Computed values

Mg2TiO4 (Cmmm) was studied in DFT-r2SCAN, where its magnetic moment equals 0.00 μB/formula unit.
Bi2 Cl1 I1 Se2 (P21/m) was studied in r2SCAN+D3, where its magnetic moment equals 0.00 μB/formula unit.
Within r2SCAN+rVV10, Ag1 Se2 Tl1 (Pna21) is found to have a magnetic moment of 0.00 μB/formula unit.
Within r2SCAN+U+rVV10, Cu1 Mg2 O8 V2 (P21/c) (remark: the magnetic order is undecided) is found to have a magnetic moment of 1.00 μB/formula unit.